Ta3Au (No. 123)
functional: OFR2
unit cell volume (4 atoms): 70.01 Å³
volume per atom: 17.50 Å³